[r²SCAN] intermetallic VCrRhIr (space group Pmmm), 193Ir Mössbauer effect: isomer shift against Ir metal (Ir) = 1.44 mm/s